Simulation summary

WReS2Te2 [P-6m2, No. 187] was studied in rev-vdW-DF2, where its cell volume (Z = 1) equals 129.8 Å³.

Cr2SbBr2I [Pmm2, No. 25] was studied in DFT-LDA, where its cell volume equals 150.7 Å³, its number of formula units Z equals 1 and its volume per atom equals 25.12 Å³.

Zr2NbTe2 [I4/mmm, No. 139] was studied in vdW-DF2, where its cell volume (Z = 2) equals 275.5 Å³.

Ba2RuHgN [P4/mmm, No. 123] was studied in HISS, where its cell volume equals 128.6 Å³ and its number of formula units Z equals 1.

Within PBE+D3(BJ), HfZrNbS6 [P3m1, No. 156] is found to have a cell volume (9 atoms) of 184.3 Å³.

Within HSEsol, MgIn16Ge7Te32 [I-4, No. 82] is found to have a cell volume (112 atoms) of 3930 Å³.

Al4N3As [Cm] was studied in PET-OMat-S (machine-learned potential), where its cell volume equals 212.4 Å³ and its number of formula units Z equals 2.

Within DFT-LDA, PbB2F8 [P-3m1, No. 164] is found to have a cell volume of 128.9 Å³ and a number of formula units Z of 1.

AcBi2 [C2/m, No. 12] was studied in r2SCAN+rVV10, where its cell volume equals 416.3 Å³ and its number of formula units Z equals 4.

Ga2GeN [P63/mmc, No. 194] was studied in DFT (r2SCAN), where its cell volume (8 atoms) equals 111.0 Å³ and its volume per atom equals 13.87 Å³.

La2AuIn7 [P4mm, No. 99] was studied in DFT (r2SCAN), where its cell volume equals 266.6 Å³, its number of atoms in the cell equals 10 and its volume per atom equals 26.66 Å³.

Within DFT (PBEsol), MgZn5S6 [C222] is found to have a cell volume (24 atoms) of 474.2 Å³ and a volume per atom of 19.76 Å³.

Within DFT (r2SCAN), V4MoW3 [Fmmm] is found to have a cell volume of 465.8 Å³ and a number of formula units Z of 4.

V8N [P42/mnm] was studied in DFT (r2SCAN), where its cell volume equals 222.8 Å³ and its number of atoms in the cell equals 18.

Within r2SCAN+rVV10, Rb3KNa2P2 [P-3m1, No. 164] is found to have a cell volume of 515.8 Å³, a number of atoms in the cell of 16 and a volume per atom of 32.24 Å³.

Within DFT (r2SCAN), BaNb2O6 [C2/m] is found to have a cell volume (18 atoms) of 282.4 Å³.